1. Fe3NiB2 (Fmm2): DFT (PBEsol) lowest ω_opt(Γ) (< 0 if imaginary) 157.5 cm^-1